Calculations on Au2Hg2Sc2TeS5 (space group No. 1) with PET-OMAD-S (machine-learned potential) (remark: without LO-TO splitting) yield a highest phonon wavenumber at q = 0 (without LO–TO splitting) of 356 cm⁻¹.
With HSE06, we obtain for BaAl2O4 (barium aluminate) (space group No. 182) (uniaxial strain ∥ [1-100]: -1.5%) (remark: without LO-TO splitting) a highest phonon wavenumber at q = 0 (without LO–TO splitting) of 971 cm⁻¹.
Calculations on Ti3Mo2 (space group R-3m) (-1% biaxial strain in the (0001) plane) with MACE-MPA-0 (machine-learned potential) (remark: without LO-TO splitting) yield a highest phonon wavenumber at q = 0 (without LO–TO splitting) of 229 cm⁻¹.
Calculations on Rb2PbPuSe4 (space group No. 10) with r2SCAN+rVV10 (remark: without LO-TO splitting) yield a highest phonon wavenumber at q = 0 (without LO–TO splitting) of 160 cm⁻¹.
With HSE06+D3, we obtain for IrSF (space group No. 156) (pressure: 2 GPa) (remark: without LO-TO splitting) a highest phonon wavenumber at q = 0 (without LO–TO splitting) of 477 cm⁻¹.
Calculations on NaAcSbH (space group No. 187) with r²SCAN (remark: without LO-TO splitting) yield a highest phonon wavenumber at q = 0 (without LO–TO splitting) of 848 cm⁻¹.
With rVV10, we obtain for C7H5F2NO (space group P21) (at 6 GPa) (remark: without LO-TO splitting) a highest phonon wavenumber at q = 0 (without LO–TO splitting) of 3198 cm⁻¹.
With r²SCAN, we obtain for MgTa2O6 (magnesium tantalate) (space group No. 44) (remark: without LO-TO splitting) a highest phonon wavenumber at q = 0 (without LO–TO splitting) of 939 cm⁻¹.
Calculations on Ti4Si2CN (space group No. 164) with PET-MAD-S 1.6 (machine-learned potential) (remark: without LO-TO splitting) yield a highest phonon wavenumber at q = 0 (without LO–TO splitting) of 601 cm⁻¹.
Calculations on Y2Mn3FeSi4 (space group No. 115) with PET-OMat-S (machine-learned potential) (remark: without LO-TO splitting) yield a highest phonon wavenumber at q = 0 (without LO–TO splitting) of 401 cm⁻¹.
With r2SCAN+rVV10, we obtain for BaCaAg2As2 (space group No. 164) (remark: without LO-TO splitting) a highest phonon wavenumber at q = 0 (without LO–TO splitting) of 204 cm⁻¹.
Calculations on MgZn3S2Te2 (space group No. 5) (uniaxial strain ∥ [100]: +1.6%) with r²SCAN (remark: without LO-TO splitting) yield a highest phonon wavenumber at q = 0 (without LO–TO splitting) of 348 cm⁻¹.